## Ba₂MgZn₄In₃ [P4̄m2]
r²SCAN results
450 nm reflectance: 55 %
550 nm reflectance: 56 %
633 nm reflectance: 55 %
650 nm reflectance: 55 %

## ruthenium diselenide (RuSe₂) [C2/m]
r2SCAN+SOC results
VB spin splitting: 0.00 meV
valence-band spin-splitting constant: 0.00 eV Å
magnitude of the conduction-band spin splitting: 0.00 meV
spin-splitting coefficient αCB: 0.00 eV Å